Computed values

Calculations on negative charge carriers (e⁻) in Y2ScAlO6 (#14) with r²SCAN + spin-orbit coupling yield a Seebeck coefficient at 600 K and a carrier concentration of 1e+18 cm⁻³ of -638 uV/K, a Seebeck coefficient at 600 K and a carrier concentration of 1e+19 cm⁻³ of -441 uV/K, a Seebeck coefficient at 600 K and a carrier concentration of 1e+20 cm⁻³ of -248 uV/K and a Seebeck coefficient at 600 K and a carrier concentration of 1e+21 cm⁻³ of -90 uV/K. Calculations on negative charge carriers (e⁻) in MgGaAlS4 (#82) with r²SCAN + spin-orbit coupling yield a Seebeck coefficient at 600 K and a carrier concentration of 1e+18 cm⁻³ of -478 uV/K, a Seebeck coefficient at 600 K and a carrier concentration of 1e+19 cm⁻³ of -289 uV/K, a Seebeck coefficient at 600 K and a carrier concentration of 1e+20 cm⁻³ of -160 uV/K and a Seebeck coefficient at 600 K and a carrier concentration of 1e+21 cm⁻³ of -101 uV/K. With r²SCAN + spin-orbit coupling, we obtain for negative charge carriers (e⁻) in La5YN6 (#12) (remark: The undoped crystal's own electrons and holes change the coefficient by 10 μV/K or more up to 10¹⁸ per cm³ at 300 K, up to 10¹⁹ at 600 K and up to 10²⁰ at 900 K, and the second set's often at heavier doping and lower temperature too. Those values hang on the gap, and on giving electrons and holes the same relaxation time. r2SCAN usually makes a gap too narrow. HSE06 gives these bands a gap of 0.74 eV) a Seebeck coefficient at 600 K and a carrier concentration of 1e+18 cm⁻³ of -163 uV/K, a Seebeck coefficient at 600 K and a carrier concentration of 1e+19 cm⁻³ of -236 uV/K, a Seebeck coefficient at 600 K and a carrier concentration of 1e+20 cm⁻³ of -163 uV/K and a Seebeck coefficient at 600 K and a carrier concentration of 1e+21 cm⁻³ of -48 uV/K. Calculations on hole carriers in AgGaGeSe4 (#82) with r²SCAN + spin-orbit coupling yield a Seebeck coefficient at 600 K and a carrier concentration of 1e+18 cm⁻³ of 768 uV/K, a Seebeck coefficient at 600 K and a carrier concentration of 1e+19 cm⁻³ of 570 uV/K, a Seebeck coefficient at 600 K and a carrier concentration of 1e+20 cm⁻³ of 373 uV/K and a Seebeck coefficient at 600 K and a carrier concentration of 1e+21 cm⁻³ of 182 uV/K. Calculations on electrons in BaYGaS4 (P21/m) with HSE06 + spin-orbit coupling yield a Seebeck coefficient at 600 K and a carrier concentration of 1e+18 cm⁻³ of -520 uV/K, a Seebeck coefficient at 600 K and a carrier concentration of 1e+19 cm⁻³ of -324 uV/K and a Seebeck coefficient at 600 K and a carrier concentration of 1e+20 cm⁻³ of -144 uV/K. Calculations on hole carriers in In6MoO12 (#148) with HSE06 + spin-orbit coupling (remark: The holes are so heavy that they may hop rather than move in bands, which the calculation assumes) yield a Seebeck coefficient at 600 K and a carrier concentration of 1e+18 cm⁻³ of 864 uV/K, a Seebeck coefficient at 600 K and a carrier concentration of 1e+19 cm⁻³ of 666 uV/K, a Seebeck coefficient at 600 K and a carrier concentration of 1e+20 cm⁻³ of 468 uV/K and a Seebeck coefficient at 600 K and a carrier concentration of 1e+21 cm⁻³ of 272 uV/K. Calculations on hole carriers in α-La2W2O9 with HSE06 + spin-orbit coupling yield a Seebeck coefficient at 600 K and a carrier concentration of 1e+18 cm⁻³ of 720 uV/K, a Seebeck coefficient at 600 K and a carrier concentration of 1e+19 cm⁻³ of 522 uV/K, a Seebeck coefficient at 600 K and a carrier concentration of 1e+20 cm⁻³ of 324 uV/K and a Seebeck coefficient at 600 K and a carrier concentration of 1e+21 cm⁻³ of 128 uV/K. With r²SCAN + spin-orbit coupling, we obtain for negative charge carriers (e⁻) in köttigite (Zn3(AsO4)2·8H2O) a Seebeck coefficient at 600 K and a carrier concentration of 1e+18 cm⁻³ of -478 uV/K, a Seebeck coefficient at 600 K and a carrier concentration of 1e+19 cm⁻³ of -283 uV/K and a Seebeck coefficient at 600 K and a carrier concentration of 1e+20 cm⁻³ of -113 uV/K. Calculations on negative charge carriers (e⁻) in TiS3 (#63) with r²SCAN + spin-orbit coupling (remark: The undoped crystal's own electrons and holes change the coefficient by 10 μV/K or more up to 10¹⁹ per cm³ at 600 K and up to 10²⁰ at 900 K, and the second set's often at heavier doping and lower temperature too. Those values, of which some even have their sign reversed, hang on the gap, and on giving electrons and holes the same relaxation time. r2SCAN usually makes a gap too narrow. HSE06 gives these bands a gap of 1.00 eV) yield a Seebeck coefficient at 600 K and a carrier concentration of 1e+18 cm⁻³ of -119 uV/K, a Seebeck coefficient at 600 K and a carrier concentration of 1e+19 cm⁻³ of -381 uV/K, a Seebeck coefficient at 600 K and a carrier concentration of 1e+20 cm⁻³ of -220 uV/K and a Seebeck coefficient at 600 K and a carrier concentration of 1e+21 cm⁻³ of -82 uV/K. With r²SCAN + spin-orbit coupling, we obtain for negative charge carriers (e⁻) in Hf2Pd2InBi (#122) (remark: The undoped crystal's own electrons and holes change the coefficient by 10 μV/K or more up to 10¹⁹ per cm³ at 600 K and up to 10²⁰ at 900 K, and the second set's often at heavier doping and lower temperature too. Those values hang on the gap, and on giving electrons and holes the same relaxation time. HSE06 gives these bands a gap of 0.46 eV) a Seebeck coefficient at 600 K and a carrier concentration of 1e+18 cm⁻³ of -109 uV/K, a Seebeck coefficient at 600 K and a carrier concentration of 1e+19 cm⁻³ of -343 uV/K, a Seebeck coefficient at 600 K and a carrier concentration of 1e+20 cm⁻³ of -239 uV/K and a Seebeck coefficient at 600 K and a carrier concentration of 1e+21 cm⁻³ of -85 uV/K. With r²SCAN + spin-orbit coupling, we obtain for negative charge carriers (e⁻) in AgHg2InSe4 (#8) (remark: The undoped crystal's own electrons and holes change the coefficient by 10 μV/K or more up to 10¹⁸ per cm³ at 300 K, up to 10¹⁹ at 600 K and up to 10¹⁹ at 900 K, and the second set's often at heavier doping and lower temperature too. Those values hang on the gap, and on giving electrons and holes the same relaxation time. r2SCAN usually makes a gap too narrow. HSE06 gives these bands a gap of 0.23 eV) a Seebeck coefficient at 600 K and a carrier concentration of 1e+18 cm⁻³ of -40 uV/K, a Seebeck coefficient at 600 K and a carrier concentration of 1e+19 cm⁻³ of -65 uV/K and a Seebeck coefficient at 600 K and a carrier concentration of 1e+20 cm⁻³ of -43 uV/K. With r²SCAN + spin-orbit coupling, we obtain for hole carriers in LaTe2 (#129) (remark: The undoped crystal's own electrons and holes change the coefficient by 10 μV/K or more up to 10²⁰ per cm³ at 300 K, up to 10²¹ at 600 K and up to 10²¹ at 900 K, and the second set's often at heavier doping and lower temperature too. Those values hang on the overlap, and on giving electrons and holes the same relaxation time. r2SCAN can close a real gap) a Seebeck coefficient at 600 K and a carrier concentration of 1e+18 cm⁻³ of 2 uV/K, a Seebeck coefficient at 600 K and a carrier concentration of 1e+19 cm⁻³ of 2 uV/K, a Seebeck coefficient at 600 K and a carrier concentration of 1e+20 cm⁻³ of 2 uV/K and a Seebeck coefficient at 600 K and a carrier concentration of 1e+21 cm⁻³ of 0 uV/K. Calculations on hole carriers in Sc2Te3 (#163) with HSE06 + spin-orbit coupling yield a Seebeck coefficient at 600 K and a carrier concentration of 1e+18 cm⁻³ of 408 uV/K, a Seebeck coefficient at 600 K and a carrier concentration of 1e+19 cm⁻³ of 256 uV/K and a Seebeck coefficient at 600 K and a carrier concentration of 1e+20 cm⁻³ of 103 uV/K. With r²SCAN + spin-orbit coupling, we obtain for hole carriers in ordered GaAl2O5 (#58) (remark: The holes are so heavy that they may hop rather than move in bands, which the calculation assumes) a Seebeck coefficient at 600 K and a carrier concentration of 1e+18 cm⁻³ of 796 uV/K, a Seebeck coefficient at 600 K and a carrier concentration of 1e+19 cm⁻³ of 598 uV/K, a Seebeck coefficient at 600 K and a carrier concentration of 1e+20 cm⁻³ of 400 uV/K and a Seebeck coefficient at 600 K and a carrier concentration of 1e+21 cm⁻³ of 205 uV/K. With HSE06 + spin-orbit coupling, we obtain for negative charge carriers (e⁻) in rutile ZnF2 a Seebeck coefficient at 600 K and a carrier concentration of 1e+18 cm⁻³ of -482 uV/K, a Seebeck coefficient at 600 K and a carrier concentration of 1e+19 cm⁻³ of -287 uV/K and a Seebeck coefficient at 600 K and a carrier concentration of 1e+20 cm⁻³ of -115 uV/K. With HSE06 + spin-orbit coupling, we obtain for hole carriers in cubic BaF2 (#225) (remark: The holes are so heavy that they may hop rather than move in bands, which the calculation assumes) a Seebeck coefficient at 600 K and a carrier concentration of 1e+18 cm⁻³ of 928 uV/K, a Seebeck coefficient at 600 K and a carrier concentration of 1e+19 cm⁻³ of 730 uV/K, a Seebeck coefficient at 600 K and a carrier concentration of 1e+20 cm⁻³ of 532 uV/K and a Seebeck coefficient at 600 K and a carrier concentration of 1e+21 cm⁻³ of 333 uV/K. Calculations on negative charge carriers (e⁻) in Sr2GeSe2S2 (#40) with r²SCAN + spin-orbit coupling yield a Seebeck coefficient at 600 K and a carrier concentration of 1e+18 cm⁻³ of -507 uV/K, a Seebeck coefficient at 600 K and a carrier concentration of 1e+19 cm⁻³ of -311 uV/K and a Seebeck coefficient at 600 K and a carrier concentration of 1e+20 cm⁻³ of -135 uV/K. Calculations on hole carriers in Ba2OBr2 (#72) with HSE06 + spin-orbit coupling yield a Seebeck coefficient at 600 K and a carrier concentration of 1e+18 cm⁻³ of 763 uV/K, a Seebeck coefficient at 600 K and a carrier concentration of 1e+19 cm⁻³ of 564 uV/K, a Seebeck coefficient at 600 K and a carrier concentration of 1e+20 cm⁻³ of 367 uV/K and a Seebeck coefficient at 600 K and a carrier concentration of 1e+21 cm⁻³ of 178 uV/K. Calculations on negative charge carriers (e⁻) in ordered Cd0.2Zn0.8Se (#160) with r²SCAN + spin-orbit coupling yield a Seebeck coefficient at 600 K and a carrier concentration of 1e+18 cm⁻³ of -316 uV/K, a Seebeck coefficient at 600 K and a carrier concentration of 1e+19 cm⁻³ of -140 uV/K and a Seebeck coefficient at 600 K and a carrier concentration of 1e+20 cm⁻³ of -42 uV/K. With r²SCAN + spin-orbit coupling, we obtain for hole carriers in CaAu2F12 (#5) (remark: The holes are so heavy that they may hop rather than move in bands, which the calculation assumes) a Seebeck coefficient at 600 K and a carrier concentration of 1e+18 cm⁻³ of 861 uV/K, a Seebeck coefficient at 600 K and a carrier concentration of 1e+19 cm⁻³ of 663 uV/K, a Seebeck coefficient at 600 K and a carrier concentration of 1e+20 cm⁻³ of 464 uV/K and a Seebeck coefficient at 600 K and a carrier concentration of 1e+21 cm⁻³ of 263 uV/K. Calculations on hole carriers in half-Heusler YPtSb with r²SCAN + spin-orbit coupling (remark: The undoped crystal's own electrons and holes change the coefficient by 10 μV/K or more up to 10¹⁸ per cm³ at 600 K and up to 10¹⁹ at 900 K, and the second set's often at heavier doping and lower temperature too. Those values hang on the gap, and on giving electrons and holes the same relaxation time. HSE06 gives these bands a gap of 0.58 eV) yield a Seebeck coefficient at 600 K and a carrier concentration of 1e+18 cm⁻³ of 232 uV/K, a Seebeck coefficient at 600 K and a carrier concentration of 1e+19 cm⁻³ of 257 uV/K and a Seebeck coefficient at 600 K and a carrier concentration of 1e+20 cm⁻³ of 108 uV/K. Calculations on negative charge carriers (e⁻) in ScTiSbO6 (#163) with r²SCAN + spin-orbit coupling yield a Seebeck coefficient at 600 K and a carrier concentration of 1e+18 cm⁻³ of -777 uV/K, a Seebeck coefficient at 600 K and a carrier concentration of 1e+19 cm⁻³ of -578 uV/K, a Seebeck coefficient at 600 K and a carrier concentration of 1e+20 cm⁻³ of -382 uV/K and a Seebeck coefficient at 600 K and a carrier concentration of 1e+21 cm⁻³ of -196 uV/K. With HSE06 + spin-orbit coupling, we obtain for hole carriers in Y3AlO6 (#36) a Seebeck coefficient at 600 K and a carrier concentration of 1e+18 cm⁻³ of 715 uV/K, a Seebeck coefficient at 600 K and a carrier concentration of 1e+19 cm⁻³ of 516 uV/K, a Seebeck coefficient at 600 K and a carrier concentration of 1e+20 cm⁻³ of 318 uV/K and a Seebeck coefficient at 600 K and a carrier concentration of 1e+21 cm⁻³ of 124 uV/K. With r²SCAN + spin-orbit coupling, we obtain for hole carriers in YAgSeS (#4) a Seebeck coefficient at 600 K and a carrier concentration of 1e+18 cm⁻³ of 519 uV/K, a Seebeck coefficient at 600 K and a carrier concentration of 1e+19 cm⁻³ of 323 uV/K, a Seebeck coefficient at 600 K and a carrier concentration of 1e+20 cm⁻³ of 147 uV/K and a Seebeck coefficient at 600 K and a carrier concentration of 1e+21 cm⁻³ of 75 uV/K.